{"compound": "Cs2AuCl4", "space_group": "No. 65", "method": "HSE06 hybrid DFT", "calculated direct band gap [eV]": 0.99}
{"compound": "CsNpO4", "space_group": "No. 63", "method": "DFT (PBE)", "calculated direct band gap [eV]": 1.10}
{"compound": "LiCdSb", "space_group": "No. 216", "method": "HSE06 hybrid DFT", "calculated direct band gap [eV]": 1.05}
{"compound": "CuScTe2", "space_group": "No. 156", "method": "HSE06 hybrid DFT", "calculated direct band gap [eV]": 1.61, "density [g/cm^3]": 5.74}
{"compound": "LiInW2O8", "space_group": "No. 15", "method": "HSE06 hybrid DFT", "calculated direct band gap [eV]": 4.73, "calculated electronic band gap Eg with SOC included [eV]": 4.61}
{"compound": "Ti2PoO6", "space_group": "No. 162", "method": "r2SCAN meta-GGA", "calculated direct band gap [eV]": 1.97}
{"compound": "LiIn3As2Se2", "space_group": "No. 115", "method": "HSE06 hybrid DFT", "calculated direct band gap [eV]": 1.10}
{"compound": "NaBi3O4Br2", "space_group": "No. 38", "method": "HSE06 hybrid DFT", "calculated direct band gap [eV]": 3.82}